compound  space group  theory  result
Li<sub>6</sub>Sn<sub>2</sub>O<sub>7</sub>  No. 2  DFT (r2SCAN)  cell volume (15 atoms) 153.3 Å³; volume per atom 10.22 Å³
Si<sub>3</sub>(NH<sub>3</sub>)Cl<sub>11</sub>N  No. 146  r2SCAN+D4  cell volume (hexagonal axes, Z = 3) 1608 Å³
InBSb<sub>2</sub>  No. 115  PET-MAD-S 1.6 (machine-learned potential)  cell volume 102.2 Å³; number of formula units Z 1; volume per atom 25.55 Å³
Cs<sub>2</sub>K<sub>3</sub>NaH<sub>4</sub>Br<sub>2</sub>  No. 38  PET-MAD-S 1.6+D3(BJ) (machine-learned potential)  cell volume 761.4 Å³; number of formula units Z 2
AgHg<sub>2</sub>InSe<sub>4</sub>  No. 121  DFT (r2SCAN)  cell volume 460.9 Å³; number of formula units Z 2
SrMgCu<sub>2</sub>P<sub>2</sub>  No. 194  hybrid DFT (HSE06)  cell volume 214.4 Å³; number of formula units Z 2
Pd<sub>6</sub>S  No. 164  DFT (r2SCAN)  cell volume (Z = 2) 226.1 Å³; volume per atom 16.15 Å³
Hf<sub>3</sub>TaV<sub>3</sub>C<sub>3</sub>Cl<sub>8</sub>  No. 156  DFT (r2SCAN)  cell volume (Z = 1) 332.3 Å³
TaCl<sub>2</sub>I<sub>2</sub>  No. 71  r2SCAN+D3(BJ)  cell volume (20 atoms) 606.4 Å³
Fe<sub>7</sub>Mn  No. 229  DFT-LDA  cell volume 165.8 Å³; number of atoms in the cell 16
LiCaMg<sub>2</sub>  No. 123  DFT (PBEsol)  cell volume (4 atoms) 100.7 Å³
VCrBC  No. 63  DFT (r2SCAN)  cell volume 137.9 Å³; number of formula units Z 4; volume per atom 8.620 Å³
TiIrSi  No. 189  DFT (r2SCAN)  cell volume (Z = 3) 130.3 Å³
V<sub>2</sub>OS<sub>3</sub>  No. 9  r2SCAN+rVV10  cell volume (96 atoms) 1622 Å³
AgCuTi  No. 156  DFT (PBEsol)  cell volume (Z = 1) 44.75 Å³
Fr<sub>6</sub>Te<sub>2</sub>SeS  No. 143  hybrid DFT (HSE06)  cell volume (10 atoms) 506.1 Å³; volume per atom 50.61 Å³
NaCaAlH<sub>6</sub>  No. 216  PET-OMAD-S+D3(BJ) (machine-learned potential)  cell volume 334.8 Å³; number of formula units Z 4
CoPdGa<sub>2</sub>  No. 123  DFT (r2SCAN)  cell volume (Z = 1) 52.44 Å³
YNi<sub>2</sub>Zn<sub>4</sub>  No. 139  DFT (PBEsol)  cell volume 199.0 Å³; number of atoms in the cell 14
AgInSn  No. 216  DFT (r2SCAN)  cell volume 296.9 Å³; number of atoms in the cell 12; volume per atom 24.74 Å³
ordered Hf<sub>0.5</sub>Zr<sub>0.5</sub>Se<sub>2</sub>  No. 115  MACE-MPA-0+D3(BJ) (machine-learned potential)  cell volume (6 atoms) 138.8 Å³; volume per atom 23.13 Å³
Yb<sub>2</sub>CN<sub>2</sub>O<sub>2</sub>  No. 164  SevenNet-0 (machine-learned potential)  cell volume (Z = 1) 101.3 Å³
gamma''-NbNi<sub>3</sub>  -  PET-OMat-S (machine-learned potential)  cell volume (Z = 2) 99.13 Å³
TiFeCoGa  No. 216  DFT (PBEsol)  cell volume (16 atoms) 188.5 Å³
Ti<sub>4</sub>MoN<sub>5</sub>  No. 139  DFT (r2SCAN)  cell volume (Z = 2) 192.2 Å³
CaH<sub>2</sub>  No. 129  hybrid DFT (HSE06)  cell volume (6 atoms) 73.11 Å³
CaBr<sub>2</sub>  No. 225  PET-OMat-S (machine-learned potential)  cell volume 369.9 Å³; number of formula units Z 4
zinc-blende CdTe  -  PET-MAD-S 1.6 (machine-learned potential)  cell volume 281.7 Å³; number of atoms in the cell 8
Cs<sub>3</sub>RbNa<sub>2</sub>BiAs  No. 156  DFT (PBEsol)  cell volume (Z = 1) 331.6 Å³
Cr4Rh4Pt5  I4/m  DFT (r2SCAN)  cell volume 369.5 Å³; number of atoms in the cell 26
Ti<sub>5</sub>Sn<sub>2</sub>  No. 12  DFT (r2SCAN)  cell volume (Z = 2) 255.5 Å³
Li<sub>3</sub>AuS<sub>2</sub>  No. 72  r2SCAN+rVV10  cell volume 403.7 Å³; number of formula units Z 4; volume per atom 16.82 Å³